DFT results

Crystal & Space group & System & Method & Remark & Result \\
\hline
TiWRuC & P-6m2 & on the lattice of TiWAlC & LAK & - & D(E) averaged from about 0.2 eV below to about 0.2 eV above EF 0.513 states/eV per atom \\
CrB-type nickel monoboride & - & biaxially strained by -2.4% in the (100) plane, cell otherwise fixed & WC & - & D(E) averaged from about 0.2 eV below to about 0.2 eV above EF 0.269 states/eV per atom; Fermi velocity averaged over the Fermi surface 4.606 10⁵ m/s \\
Ni4AuCuSn2 & Amm2 & +1% uniaxial strain along [100] & DFT-PBEsol & - & D(E) averaged from about 0.2 eV below to about 0.2 eV above EF 0.583 states/eV per atom; energy relative to the unstrained structure 0.519 meV/atom; σ_uniaxial (tensile > 0) 1.338 GPa \\
AgAl & P63/mmc & - & DFT (LDA) & - & D(E) averaged from about 0.2 eV below to about 0.2 eV above EF 0.284 states/eV per atom; Fermi velocity averaged over the Fermi surface 9.494 10⁵ m/s \\
Nb3Al5 & P4/mmm & - & PW91 & - & D(E) averaged from about 0.2 eV below to about 0.2 eV above EF 0.493 states/eV per atom \\
yttrium phosphide (YP) & Fm-3m & - & DFT-PBEsol & - & D(E) averaged from about 0.2 eV below to about 0.2 eV above EF 0.115 states/eV per atom; Hill shear modulus 61.72 GPa; E_Hill 151.2 GPa; C11 220.6 GPa; C12 27.10 GPa; C44 45.32 GPa \\
HfTiN2 & P4/nmm & - & DFT-PBEsol & - & D(E) averaged from about 0.2 eV below to about 0.2 eV above EF 0.381 states/eV per atom; Hill shear modulus 175.7 GPa; E_Hill 434.8 GPa; C11 512.2 GPa; C12 231.1 GPa; C13 105.8 GPa \\
W7Ta & P-4m2 & - & DFT (LDA) & - & D(E) averaged from about 0.2 eV below to about 0.2 eV above EF 0.432 states/eV per atom \\
A15 V3Ir & - & - & DFT-PBEsol & doubtful & D(E) averaged from about 0.2 eV below to about 0.2 eV above EF 0.718 states/eV per atom \\
MoP & P-6m2 & -1.5% uniaxial strain along [11-20], other dimensions held & DFT-PBEsol & - & D(E) averaged from about 0.2 eV below to about 0.2 eV above EF 0.369 states/eV per atom; Fermi velocity averaged over the Fermi surface 6.508 10⁵ m/s; orientationally averaged unscreened plasma frequency 5.654 eV; direction-averaged ρλ 10.94 10⁻¹⁶ Ω m²; energy relative to the unstrained structure 3.656 meV/atom; σ_uniaxial (tensile > 0) -5.718 GPa \\
NbMoS4 & C2/m & free-standing 2D crystal, 1 monolayer & DFT-PBE & - & D(E) averaged from about 0.2 eV below to about 0.2 eV above EF 0.525 states/eV per atom \\
cobalt aluminide (CoAl) & P213 & in the PtAl lattice & DFT-PBE & - & D(E) averaged from about 0.2 eV below to about 0.2 eV above EF 1.148 states/eV per atom; spin polarization P close to the Fermi level -47.25 %; maximum local spin moment 0.905 μ_B \\